{"formula": "ScRbS2", "sg": "R-3m", "case": "constrained to the RbYS2 lattice", "xc": "PBEsol", "lowest q = 0 optical phonon frequency ν_opt (minus sign if imaginary) [cm^-1]": 70.43}
{"formula": "Cd5STe4", "sg": "R3m", "case": "-1.6% uniaxial deformation along [1-100]", "xc": "PBEsol", "lowest q = 0 optical phonon frequency ν_opt (minus sign if imaginary) [cm^-1]": 20.34}
{"formula": "CdTi2", "sg": "I4/mmm", "xc": "PET-OMat-S (machine-learned potential)", "lowest q = 0 optical phonon frequency ν_opt (minus sign if imaginary) [cm^-1]": 104.6}
{"formula": "Al2InScN4", "sg": "P-4m2", "case": "-2.4% (100) biaxial strain", "xc": "PBEsol", "lowest q = 0 optical phonon frequency ν_opt (minus sign if imaginary) [cm^-1]": 111.5, "lattice thermal conductivity at room temperature, averaged over x, y and z [W m-1 K-1]": 58.62, "basal-plane (⊥ c) lattice thermal conductivity at room temperature [W m-1 K-1]": 76.69, "κL along the c axis at room temperature [W m-1 K-1]": 22.47, "average κL at room temperature (isotopically pure) [W m-1 K-1]": 58.83}